First-principles data

tetragonal CmTeCl [No. 129], at 600 K by r²SCAN+rVV10 => Λ$_{median}$ of heat-carrying phonons 4.6 nm, thermal-conductivity-weighted median phonon group velocity 2.0 km s⁻¹, median phonon scattering time for heat-carrying modes 2.9 ps
orthorhombic RuS$_{2}$ [No. 58], at 300 K by r2SCAN => Λ$_{median}$ of heat-carrying phonons 88 nm, thermal-conductivity-weighted median phonon group velocity 4.0 km s⁻¹, median phonon scattering time for heat-carrying modes 20 ps
orthorhombic GaY$_{3}$O$_{6}$ [No. 36], at 300 K by r2SCAN => Λ$_{median}$ of heat-carrying phonons 51 nm, thermal-conductivity-weighted median phonon group velocity 3.3 km s⁻¹, median phonon scattering time for heat-carrying modes 11 ps
MgIn2(BO3)2 [P-1], at 600 K by r2SCAN => Λ$_{median}$ of heat-carrying phonons 7.5 nm, thermal-conductivity-weighted median phonon group velocity 2.4 km s⁻¹, median phonon scattering time for heat-carrying modes 2.9 ps
rhombohedral GaCdSbSe [No. 160], at 300 K by r²SCAN+rVV10 => Λ$_{median}$ of heat-carrying phonons 110 nm, thermal-conductivity-weighted median phonon group velocity 2.0 km s⁻¹, median phonon scattering time for heat-carrying modes 61 ps
rhombohedral SnGeTe$_{2}$ [No. 160], at 300 K by r²SCAN+rVV10 => Λ$_{median}$ of heat-carrying phonons 18 nm, thermal-conductivity-weighted median phonon group velocity 1.2 km s⁻¹, median phonon scattering time for heat-carrying modes 15 ps
α-ZrSi [No. 62], at 600 K by r2SCAN => Λ$_{median}$ of heat-carrying phonons 54 nm, thermal-conductivity-weighted median phonon group velocity 3.8 km s⁻¹, median phonon scattering time for heat-carrying modes 12 ps
Ba4HfS6 [R-3c], at 600 K by r²SCAN+rVV10 => Λ$_{median}$ of heat-carrying phonons 17 nm, thermal-conductivity-weighted median phonon group velocity 2.2 km s⁻¹, median phonon scattering time for heat-carrying modes 6.1 ps
Ga2VO4 [Imma], at 300 K by r²SCAN+U => Λ$_{median}$ of heat-carrying phonons 120 nm, thermal-conductivity-weighted median phonon group velocity 3.7 km s⁻¹, median phonon scattering time for heat-carrying modes 29 ps
X2-Sc2SiO5 [C2/c], at 300 K by r2SCAN => Λ$_{median}$ of heat-carrying phonons 22 nm, thermal-conductivity-weighted median phonon group velocity 4.1 km s⁻¹, median phonon scattering time for heat-carrying modes 5.0 ps